Simulation summary

- K₂NiS₂ (space group Immm): r2SCANh net moment per formula unit 0.00 μB
- CrTaN2 (space group P4/mmm): r2SCAN meta-GGA (remark: another spin order may be lower) net moment per formula unit 2.78 μB